Calculated properties

CaMg$_2$Bi$_2$ intermetallic (No. 164) / r2SCAN / total magnetic moment: 0.00 μB per formula unit
Na$_2$WMn$_3$O$_8$ (sodium tungsten manganese oxide) (No. 15) / r2SCAN (remark: another spin order may be lower) / total magnetic moment: 13.01 μB per formula unit
Al$_7$As$_5$S$_3$ (No. 26) / r²SCAN+rVV10 / net moment: 0.00 μB/formula unit
Rb$_2$Ba$_2$Ni$_3$O$_9$ (rubidium barium nickel oxide) (No. 187) / r²SCAN+U / total magnetic moment: 0.00 μB per formula unit
Ge$_3$Te$_2$Se (No. 164) / r²SCAN+rVV10 / magnetic moment: 0.00 μB/formula unit
Mn$_3$SnSe$_5$ (manganese tin selenide) (No. 20) / r²SCAN+rVV10 / total spin moment: 0.00 μB per formula unit
NaBe$_2$(BO$_3$)F$_2$ (No. 155) / r2SCAN / net magnetic moment: 0.00 μB per formula unit
CdMnSe2 (P-3m1) / PBE (remark: not the ground state) / net moment: 5.00 μB/formula unit
η-Zr$_3$Zn$_3$O / r²SCAN+rVV10 / total spin moment: 0.32 μB per formula unit
H4NiO2F2 (C2/m) / vdW-DF (remark: another spin order may be lower) / net moment per formula unit: 2.00 μB
Li$_2$Ca$_3$Mg$_2$Al$_2$N$_6$ (No. 14) / r²SCAN+rVV10 / magnetic moment per formula unit: 0.00 μB
Pb$_2$SnF$_6$ (lead tin fluoride) (No. 143) / r2SCAN / net magnetic moment: 0.00 μB/formula unit
Na$_3$Ga$_3$SiSe$_8$ (No. 2) / r²SCAN+rVV10 / net moment: 0.00 μB/formula unit
Ba2VO3H (Immm) / r²SCAN+rVV10 / magnetic moment: 0.00 μB/formula unit
KGdPdO3 (C2/m) / r2SCAN / net magnetic moment: 0.00 μB per formula unit
CoMgCr$_4$O$_8$ (cobalt magnesium chromium oxide) (No. 216) / WC (remark: not the ground state) / magnetic moment per formula unit: 11.67 μB